Calculated properties

PBEsol with the coupling to phonons gives the Ra-Th-Hg compound Ra3ThHg4 (No. 123) a Sommerfeld coefficient γ of 18.22 mJ/(mol K²).
PBEsol with the coupling to phonons predicts that Mg2TiB6 (P6/mmm) has a Sommerfeld coefficient γ of 6.17 mJ/(mol K²).
PBEsol with the coupling to phonons gives Mo3C2 (molybdenum carbide) (No. 12) a Sommerfeld coefficient γ of 14.24 mJ/(mol K²).
PBEsol with the coupling to phonons gives Be4BC (No. 123) a Sommerfeld coefficient γ of 2.83 mJ/(mol K²).